{"formula": "Li2SnS3", "sg": "C2/c", "case": "p-type carriers", "xc": "r²SCAN + spin-orbit coupling", "thermoelectric power (TEP) at 900 K with doping of 1e+18 per cubic centimetre [uV/K]": 818, "thermoelectric power (TEP) at 900 K with doping of 1e+19 per cubic centimetre [uV/K]": 620, "thermoelectric power (TEP) at 900 K with doping of 1e+20 per cubic centimetre [uV/K]": 422, "thermoelectric power (TEP) at 900 K with doping of 1e+21 per cubic centimetre [uV/K]": 227}
{"formula": "perovskite YGaO3", "sg": "Pnma", "case": "conduction electrons", "xc": "r²SCAN + spin-orbit coupling", "thermoelectric power (TEP) at 900 K with doping of 1e+18 per cubic centimetre [uV/K]": -542, "thermoelectric power (TEP) at 900 K with doping of 1e+19 per cubic centimetre [uV/K]": -346, "thermoelectric power (TEP) at 900 K with doping of 1e+20 per cubic centimetre [uV/K]": -163}
{"formula": "NaZnP", "sg": "P4/nmm", "case": "holes", "xc": "r²SCAN + spin-orbit coupling", "remark": "The undoped crystal's own electrons and holes change the coefficient by 10 μV/K or more up to 10¹⁸ per cm³ at 900 K, and the second set's often at heavier doping and lower temperature too. Those values hang on the gap, and on giving electrons and holes the same relaxation time. r2SCAN usually makes a gap too narrow. HSE06 gives these bands a gap of 1.75 eV", "thermoelectric power (TEP) at 900 K with doping of 1e+18 per cubic centimetre [uV/K]": 714, "thermoelectric power (TEP) at 900 K with doping of 1e+19 per cubic centimetre [uV/K]": 528, "thermoelectric power (TEP) at 900 K with doping of 1e+20 per cubic centimetre [uV/K]": 331, "thermoelectric power (TEP) at 900 K with doping of 1e+21 per cubic centimetre [uV/K]": 143}
{"formula": "Bi4Se5S", "sg": "C2/m", "case": "p-type carriers", "xc": "r²SCAN + spin-orbit coupling", "remark": "The undoped crystal's own electrons and holes change the coefficient by 10 μV/K or more up to 10²⁰ per cm³ at 300 K, up to 10²¹ at 600 K and up to 10²¹ at 900 K, and the second set's often at heavier doping and lower temperature too. Those values, of which some even have their sign reversed, hang on the overlap, and on giving electrons and holes the same relaxation time. r2SCAN can close a real gap. HSE06 gives these bands a gap of 0.07 eV", "thermoelectric power (TEP) at 900 K with doping of 1e+18 per cubic centimetre [uV/K]": -74, "thermoelectric power (TEP) at 900 K with doping of 1e+19 per cubic centimetre [uV/K]": -72, "thermoelectric power (TEP) at 900 K with doping of 1e+20 per cubic centimetre [uV/K]": -50, "thermoelectric power (TEP) at 900 K with doping of 1e+21 per cubic centimetre [uV/K]": 97}
{"formula": "RbInTe2", "sg": "I4/mcm", "case": "electrons", "xc": "r²SCAN + spin-orbit coupling", "thermoelectric power (TEP) at 900 K with doping of 1e+18 per cubic centimetre [uV/K]": -565, "thermoelectric power (TEP) at 900 K with doping of 1e+19 per cubic centimetre [uV/K]": -372, "thermoelectric power (TEP) at 900 K with doping of 1e+20 per cubic centimetre [uV/K]": -208, "thermoelectric power (TEP) at 900 K with doping of 1e+21 per cubic centimetre [uV/K]": -89}
{"formula": "KMgSb", "sg": "P4/nmm", "case": "p-type carriers", "xc": "HSE06 + spin-orbit coupling", "thermoelectric power (TEP) at 900 K with doping of 1e+18 per cubic centimetre [uV/K]": 644, "thermoelectric power (TEP) at 900 K with doping of 1e+19 per cubic centimetre [uV/K]": 447, "thermoelectric power (TEP) at 900 K with doping of 1e+20 per cubic centimetre [uV/K]": 256, "thermoelectric power (TEP) at 900 K with doping of 1e+21 per cubic centimetre [uV/K]": 105}
{"formula": "SiN2", "sg": "Pa-3", "case": "p-type carriers", "xc": "HSE06 + spin-orbit coupling", "thermoelectric power (TEP) at 900 K with doping of 1e+18 per cubic centimetre [uV/K]": 772, "thermoelectric power (TEP) at 900 K with doping of 1e+19 per cubic centimetre [uV/K]": 574, "thermoelectric power (TEP) at 900 K with doping of 1e+20 per cubic centimetre [uV/K]": 376, "thermoelectric power (TEP) at 900 K with doping of 1e+21 per cubic centimetre [uV/K]": 182}
{"formula": "SrCaZnP2", "sg": "Cmc21", "case": "p-type carriers", "xc": "r²SCAN + spin-orbit coupling", "remark": "The undoped crystal's own electrons and holes change the coefficient by 10 μV/K or more up to 10¹⁸ per cm³ at 600 K and up to 10¹⁹ at 900 K, and the second set's often at heavier doping and lower temperature too. Those values hang on the gap, and on giving electrons and holes the same relaxation time. r2SCAN usually makes a gap too narrow. HSE06 gives these bands a gap of 0.99 eV", "thermoelectric power (TEP) at 900 K with doping of 1e+18 per cubic centimetre [uV/K]": 105, "thermoelectric power (TEP) at 900 K with doping of 1e+19 per cubic centimetre [uV/K]": 349, "thermoelectric power (TEP) at 900 K with doping of 1e+20 per cubic centimetre [uV/K]": 208, "thermoelectric power (TEP) at 900 K with doping of 1e+21 per cubic centimetre [uV/K]": 82}
{"formula": "BaSn2O3", "sg": "C2/c", "case": "p-type carriers", "xc": "HSE06 + spin-orbit coupling", "thermoelectric power (TEP) at 900 K with doping of 1e+18 per cubic centimetre [uV/K]": 660, "thermoelectric power (TEP) at 900 K with doping of 1e+19 per cubic centimetre [uV/K]": 462, "thermoelectric power (TEP) at 900 K with doping of 1e+20 per cubic centimetre [uV/K]": 265, "thermoelectric power (TEP) at 900 K with doping of 1e+21 per cubic centimetre [uV/K]": 91}
{"formula": "Y2Ag2TeSe3", "sg": "Cm", "case": "conduction electrons", "xc": "HSE06 + spin-orbit coupling", "thermoelectric power (TEP) at 900 K with doping of 1e+18 per cubic centimetre [uV/K]": -598, "thermoelectric power (TEP) at 900 K with doping of 1e+19 per cubic centimetre [uV/K]": -401, "thermoelectric power (TEP) at 900 K with doping of 1e+20 per cubic centimetre [uV/K]": -220, "thermoelectric power (TEP) at 900 K with doping of 1e+21 per cubic centimetre [uV/K]": -112}
{"formula": "Ta3Sb(PO4)6", "sg": "R3", "case": "p-type carriers", "xc": "r²SCAN + spin-orbit coupling", "remark": "The holes are so heavy that they may hop rather than move in bands, which the calculation assumes", "thermoelectric power (TEP) at 900 K with doping of 1e+18 per cubic centimetre [uV/K]": 721, "thermoelectric power (TEP) at 900 K with doping of 1e+19 per cubic centimetre [uV/K]": 522, "thermoelectric power (TEP) at 900 K with doping of 1e+20 per cubic centimetre [uV/K]": 322, "thermoelectric power (TEP) at 900 K with doping of 1e+21 per cubic centimetre [uV/K]": 102}
{"formula": "SrYAgTe2Se", "sg": "Cmcm", "case": "electrons", "xc": "r²SCAN + spin-orbit coupling", "remark": "The undoped crystal's own electrons and holes change the coefficient by 10 μV/K or more up to 10¹⁸ per cm³ at 900 K, and the second set's often at heavier doping and lower temperature too. Those values hang on the gap, and on giving electrons and holes the same relaxation time. r2SCAN usually makes a gap too narrow. HSE06 gives these bands a gap of 1.37 eV", "thermoelectric power (TEP) at 900 K with doping of 1e+18 per cubic centimetre [uV/K]": -583, "thermoelectric power (TEP) at 900 K with doping of 1e+19 per cubic centimetre [uV/K]": -397, "thermoelectric power (TEP) at 900 K with doping of 1e+20 per cubic centimetre [uV/K]": -211, "thermoelectric power (TEP) at 900 K with doping of 1e+21 per cubic centimetre [uV/K]": -74}
{"formula": "ErZnAsO", "sg": "P4/nmm", "case": "conduction electrons", "xc": "r²SCAN + spin-orbit coupling", "thermoelectric power (TEP) at 900 K with doping of 1e+18 per cubic centimetre [uV/K]": -778, "thermoelectric power (TEP) at 900 K with doping of 1e+19 per cubic centimetre [uV/K]": -584, "thermoelectric power (TEP) at 900 K with doping of 1e+20 per cubic centimetre [uV/K]": -387, "thermoelectric power (TEP) at 900 K with doping of 1e+21 per cubic centimetre [uV/K]": -201}
{"formula": "NbO(PO4)", "sg": "Pna21", "case": "electrons", "xc": "HSE06 + spin-orbit coupling", "thermoelectric power (TEP) at 900 K with doping of 1e+18 per cubic centimetre [uV/K]": -736, "thermoelectric power (TEP) at 900 K with doping of 1e+19 per cubic centimetre [uV/K]": -538, "thermoelectric power (TEP) at 900 K with doping of 1e+20 per cubic centimetre [uV/K]": -338, "thermoelectric power (TEP) at 900 K with doping of 1e+21 per cubic centimetre [uV/K]": -130}
{"formula": "In4Sn3O12", "sg": "P1", "case": "p-type carriers", "xc": "HSE06 + spin-orbit coupling", "remark": "The holes are so heavy that they may hop rather than move in bands, which the calculation assumes", "thermoelectric power (TEP) at 900 K with doping of 1e+18 per cubic centimetre [uV/K]": 870, "thermoelectric power (TEP) at 900 K with doping of 1e+19 per cubic centimetre [uV/K]": 671, "thermoelectric power (TEP) at 900 K with doping of 1e+20 per cubic centimetre [uV/K]": 473, "thermoelectric power (TEP) at 900 K with doping of 1e+21 per cubic centimetre [uV/K]": 275}
{"formula": "SrGa2Se2S2", "sg": "Cccm", "case": "conduction electrons", "xc": "r²SCAN + spin-orbit coupling", "thermoelectric power (TEP) at 900 K with doping of 1e+18 per cubic centimetre [uV/K]": -573, "thermoelectric power (TEP) at 900 K with doping of 1e+19 per cubic centimetre [uV/K]": -378, "thermoelectric power (TEP) at 900 K with doping of 1e+20 per cubic centimetre [uV/K]": -205, "thermoelectric power (TEP) at 900 K with doping of 1e+21 per cubic centimetre [uV/K]": -86}